Simulation summary

According to r2SCAN+U, the (0001) face of HgMnAs4O12 [P-31m, trigonal] (on: cation) has an adsorption energy for H2O bound to a cationic metal or metalloid centre of -1.23 eV, an adsorption energy for NH3 bound to a cationic metal or metalloid centre of -1.72 eV and a H2O adsorption energy minus NH3 adsorption energy on a metal/metalloid cation of 0.49 eV.

At the r2SCAN level, the (103) face of cerium palladium oxide Ce3Pd2O8 [I4/mmm, tetragonal] shows an adsorption energy for H2O bound to a cationic metal or metalloid centre of -0.75 eV, an adsorption energy for NH3 bound to a cationic metal or metalloid centre of -0.85 eV and a H2O adsorption energy minus NH3 adsorption energy on a metal/metalloid cation of 0.11 eV.